Computed values

## tetragonal LaIrGe in I4$_1$md, no. 109
DFT-r2SCAN results
stiffness matrix element C$_{11}$: 160 GPa
stiffness matrix element C$_{12}$: 67.3 GPa
stiffness matrix element C$_{13}$: 103 GPa
stiffness matrix element C$_{33}$: 196 GPa
stiffness matrix element C$_{44}$: 20.2 GPa
stiffness matrix element C$_{66}$: 25.8 GPa

## tetragonal Ti$_2$Al$_3$ in P4/m, no. 83
DFT-r2SCAN results
stiffness matrix element C$_{11}$: 218 GPa
stiffness matrix element C$_{12}$: 63.5 GPa
stiffness matrix element C$_{13}$: 78.6 GPa
stiffness matrix element C$_{33}$: 190 GPa
stiffness matrix element C$_{44}$: 120 GPa
stiffness matrix element C$_{66}$: 76.9 GPa

## Sc2Rh4ZnIn in P4/mmm
DFT-r2SCAN results
stiffness matrix element C$_{11}$: 271 GPa
stiffness matrix element C$_{12}$: 103 GPa
stiffness matrix element C$_{13}$: 124 GPa
stiffness matrix element C$_{33}$: 256 GPa
stiffness matrix element C$_{44}$: 82.4 GPa
stiffness matrix element C$_{66}$: 63.0 GPa

## orthorhombic MgZn$_2$Ga in Cmcm, no. 63
DFT-r2SCAN results
stiffness matrix element C$_{11}$: 136 GPa
stiffness matrix element C$_{12}$: 44.1 GPa
stiffness matrix element C$_{13}$: 31.6 GPa
stiffness matrix element C$_{22}$: 125 GPa
stiffness matrix element C$_{23}$: 49.6 GPa
stiffness matrix element C$_{33}$: 131 GPa